First-principles data

At the r2SCAN+U level, Cu2F6Sr [C2/m] shows an electrons per atom (filled shells, Cu 3d) of 9.1, a band centre from the valence band top (filled shells, Cu 3d) of -2.75 eV, an electrons per atom (filled shells, F 2p) of 5.7 and a band centre from the valence band top (filled shells, F 2p) of -2.88 eV.
According to r2SCAN+rVV10, C2H8AsNO6 [P21/c] has a field gradient Vzz (As) of 7.94 ×10²¹ V/m², a field gradient's asymmetry (As) of 0.72, a quadrupole coupling size (As) of 59.7 MHz, a highest NQR line (As) of 32.3 MHz, a field gradient Vzz (N) of 2.72 ×10²¹ V/m² and a field gradient's asymmetry (N) of 0.21.